Calculated properties

Crystal	Space group	Case	Method	Remark	Result
U₃AgK₄S₈	R3̄m	-	r2SCAN+rVV10	-	total magnetic moment per atom 0.44 Bohr magnetons per atom
PdRb₂H₄	P4₂/mnm	-	r2SCAN	-	average Bader volume per Rb atom 30.2 Å³; average Bader volume per Pd atom 28.0 Å³; average Bader volume per H atom 12.1 Å³
A-La₂O₃	-	vacancy on the La sublattice paired with a Hf substitutional on La	PBE0	Hf_La–v_La(-4) may not be converged	transition level ε(−4/−3) measured from the VBM 5.59 eV
L11 CuNi	-	-	r2SCAN	-	ε″ (interband, 0.5 eV) 78; ε″ (interband, 0.75 eV) 51; ε″ (interband, 1 eV) 33; ε″ (interband, 1.25 eV) 28; ε″ (interband, 1.5 eV) 25; ε″ (interband, 2 eV) 19
Al₃Dy₂Si₂	C2/m	-	r2SCAN with the coupling to phonons	-	Sommerfeld constant γ from r2SCAN 5.61 mJ/(mol K²)
Ba2IrAuC	P4/mmm	-	r2SCAN	-	electronic density of states at the Fermi level N(E_F) 0.48 per eV per atom
MnSr₂S₃	Pnma	-	r2SCAN	-	c-axis hole mass m_h,c 3.3 m0; m_h* (∥ a) 6.4 m0; effective hole mass parallel to b 14 m0
Ti2WIn	P4/mmm	-	r2SCAN	-	occupation n_3d per Ti atom 2.9; Ti 3d-band center vs. E_F (occupied states) -1.61 eV; occupation n_5d per W atom 5.1; W 5d-band center vs. E_F (occupied states) -1.85 eV; occupation n_5s per In atom 1.1; In 5s-band center vs. E_F (occupied states) -6.20 eV
P42/mnm Ti2N(110) on P63mc AlN(11-20)	-	-	r2SCAN+rVV10	-	smallest cross-interface atomic separation 1.90 Å; interfacial dipole energy 0.0972 eV
TiZrPb₂O₆	R3m	P substitutional on Ti, growth conditions most conducive to defect formation	r2SCAN with HSE06 band edges	further charges may be stable	formation energy E_f of the defect with charge +1 for a Fermi level at the top of the valence band 1.14 eV
TiAu3	Pm-3m	-	EAM (force field)	-	speed of sound (longitudinal, polycrystalline) 3.402 km s⁻¹; speed of sound (shear waves, polycrystal) 1.277 km s⁻¹; Debye temperature from elastic constants 166.2 K
Sn₄IrRhBa₂	Amm2	-	r2SCAN	-	elastic constant C11 104 GPa; elastic constant C12 66.8 GPa; elastic constant C13 38.6 GPa; elastic constant C22 124 GPa; elastic constant C23 36.6 GPa; elastic constant C33 74.4 GPa
anticotunnite Li₂S	-	-	r2SCAN	-	electron Fröhlich parameter α_e 2.85; e⁻ polaron binding energy 145 meV; electron polaron effective mass 1.8 m0; averaged LO-phonon energy E_LO 49 meV
ZnCd₂Mg₃Te₆	P4̄m2	-	HSE06	-	calculated lowest direct band-gap energy E_dir 2.365 eV
TiSi2C3	P3m1	-	PET-OMAD-S+D3(BJ) (machine-learned potential)	without LO-TO splitting	top zone-centre optical mode 838 cm^-1
Ba6Sc2Ga4O15	P2/c	-	r2SCAN	-	conduction-band effective mass 0.58 m0
Ni₈P₃	R3̄c	-	r2SCAN+rVV10	-	K_0 226 GPa
In₃Ag₄Sn	P6̄m2	-	HSEsol	-	calculated E_g 0.00 eV
TiSi	Cmcm	-	r2SCAN	-	ε″ (interband, 0.5 eV) 65; ε″ (interband, 0.75 eV) 50; ε″ (interband, 1 eV) 37; ε″ (interband, 1.25 eV) 29; ε″ (interband, 1.5 eV) 23; ε″ (interband, 2 eV) 17
Ca2SnBr6	R-3m	-	r2SCAN+rVV10	-	conduction-band effective mass 0.51 m0
BiOF(001)/BaSe(100) heterojunction	-	-	r2SCAN+rVV10 with HSE06 band edges	-	valence band discontinuity ΔE_v (positive if higher in BiOF) -2.60 eV; conduction band discontinuity ΔE_c (positive if higher in BiOF) -1.07 eV
CdCa₂SeO₆	R3	lattice parameters set to Ca₂CdTeO₆ values	PBEsol	-	frequency of the lowest Γ-point optical mode (negative values denote imaginary frequencies) 88.60 cm^-1; direction-averaged optical dielectric constant 4.828; n_avg (long-wavelength limit, mean over directions) 2.197
LiNaTeCl₆	P3̄1c	-	r2SCAN shifted to the HSE06 gap + spin-orbit coupling	-	ordinary refractive index at 589 nm 2.18; c-axis refractive index at 589 nm 2.15
TaAs	I4₁md	-	r2SCAN	-	frequency of the lowest Γ-point optical mode (negative values denote imaginary frequencies) 124.8 cm^-1
Ruddlesden–Popper Sn₂Ba₃O₇	-	Sn self-interstitial	r2SCAN with HSE06 band edges	further charges may be stable	transition level ε(+2/+4) measured from the VBM 2.10 eV; transition level ε(+2/+4) measured down from the CBM 1.44 eV; transition level ε(+1/+2) measured from the VBM 3.47 eV; transition level ε(+1/+2) measured down from the CBM 0.07 eV; transition level ε(0/+1) measured from the VBM 3.52 eV; transition level ε(0/+1) measured down from the CBM 0.02 eV
PdLiGeO₄	Imma	-	r2SCAN	-	Ge quadrupolar coupling constant C_Q (absolute value) 13.5 MHz; highest Ge NQR frequency 2.25 MHz
Zn₁₇Ho₂	R3̄m	-	r2SCAN	-	formation enthalpy -0.28 eV per atom
MnScAgCl₆	P312	-	HSE06	-	volumetric mass density 3.165 g cm⁻³; mean distance to the closest neighbouring atom 2.537 Å; a-axis lattice constant 6.464 Å; lattice parameter c 6.096 Å; average nearest-neighbor distance at the 6-coordinate Ag site 2.826 Å
NiAl(110) on BN(110) (zinc blende structure)	-	-	r2SCAN+rVV10 with HSE06 band edges	-	barrier height Φ_Bn 3.09 eV
Ga₂Au₆Ge	C2/m	-	r2SCAN	-	N_5d(E_F) of Au in states/(eV·Au atom) 0.093; N_4s(E_F) of Ga in states/(eV·Ga atom) 0.13; N_4p(E_F) of Ga in states/(eV·Ga atom) 0.30; N_4s(E_F) of Ge in states/(eV·Ge atom) 0.089; N_4p(E_F) of Ge in states/(eV·Ge atom) 0.42
Sr2NiAsN	P4/mmm	-	r2SCAN	-	Re ε_r at 633 nm wavelength 2.6; absorptive part ε_2 of the complex permittivity for 633 nm light 2.4
KMg₆AlGe₃O₁₄HF	P1̄	-	r2SCAN	-	mean specific surface energy of the Wulff polyhedron 0.63 J m-2; fraction of the Wulff shape covered by the predominant {hkl} family 70 %; flatness of the crystal's equilibrium form 4.18; elongation of the equilibrium crystal shape 1.09; sphericity of the equilibrium crystal shape 0.64; nanoparticle formation energy (size 5 nm) -2.484 eV per atom